Calculated properties

With r²SCAN, we obtain for Ca$_{3}$GaSn$_{3}$ (space group C2/m) an elastic constant C$_{46}$ of -9.9 GPa. Calculations on BaCo(SeO$_{3}$)$_{2}$ (space group C2/c) with r2SCAN+U yield an elastic constant C$_{11}$ of 54.2 GPa, an elastic constant C$_{12}$ of 31.7 GPa, an elastic constant C$_{13}$ of 32.8 GPa, an elastic constant C$_{22}$ of 105 GPa, an elastic constant C$_{23}$ of 51.4 GPa and an elastic constant C$_{33}$ of 102 GPa. With r2SCAN+rVV10, we obtain for C$_{6}$H$_{2}$O$_{2}$N$_{2}$Cl$_{2}$ (space group P-1) an elastic constant C$_{44}$ of 9.5 GPa, an elastic constant C$_{55}$ of 5.8 GPa, an elastic constant C$_{66}$ of 9.0 GPa, an elastic constant C$_{14}$ of -1.3 GPa, an elastic constant C$_{15}$ of 1.9 GPa and an elastic constant C$_{16}$ of 0.2 GPa. Calculations on C$_{5}$H$_{6}$N$_{2}$O$_{5}$ (space group P-1) with r2SCAN+rVV10 yield an elastic constant C$_{45}$ of -6.5 GPa, an elastic constant C$_{46}$ of 11.1 GPa and an elastic constant C$_{56}$ of -5.0 GPa. With r²SCAN, we obtain for B-type terbium(III) oxide an elastic constant C$_{11}$ of 201 GPa, an elastic constant C$_{12}$ of 135 GPa, an elastic constant C$_{13}$ of 90.0 GPa, an elastic constant C$_{22}$ of 279 GPa, an elastic constant C$_{23}$ of 102 GPa and an elastic constant C$_{33}$ of 309 GPa. With r²SCAN, we obtain for LaAg$_{3}$In$_{2}$ (space group Cmmm) an elastic constant C$_{11}$ of 120 GPa, an elastic constant C$_{12}$ of 53.5 GPa, an elastic constant C$_{13}$ of 44.5 GPa, an elastic constant C$_{22}$ of 121 GPa, an elastic constant C$_{23}$ of 57.4 GPa and an elastic constant C$_{33}$ of 145 GPa. With r2SCAN+rVV10, we obtain for (C$_{2}$H$_{10}$N$_{2}$)Br$_{2}$ (space group C2/m) an elastic constant C$_{46}$ of -1.0 GPa. With r²SCAN, we obtain for Nb2O3 (space group C2/c) an elastic constant C$_{46}$ of 20.8 GPa. Calculations on ScCu$_{2}$Zn$_{10}$ (space group Fmmm) with r²SCAN yield an elastic constant C$_{11}$ of 150 GPa, an elastic constant C$_{12}$ of 71.3 GPa, an elastic constant C$_{13}$ of 79.8 GPa, an elastic constant C$_{22}$ of 170 GPa, an elastic constant C$_{23}$ of 80.8 GPa and an elastic constant C$_{33}$ of 162 GPa. With r²SCAN, we obtain for BaGa2O4 (space group Cmc21) an elastic constant C$_{44}$ of 40.2 GPa, an elastic constant C$_{55}$ of 32.5 GPa and an elastic constant C$_{66}$ of 33.9 GPa. With r2SCAN+U, we obtain for Li12Mo5O17 (space group P-1) an elastic constant C$_{11}$ of 199 GPa, an elastic constant C$_{12}$ of 73.0 GPa, an elastic constant C$_{13}$ of 60.4 GPa, an elastic constant C$_{22}$ of 135 GPa, an elastic constant C$_{23}$ of 60.7 GPa and an elastic constant C$_{33}$ of 231 GPa. Calculations on Ba3Ga4Si2 (space group C2/m) with r²SCAN yield an elastic constant C$_{46}$ of -4.5 GPa.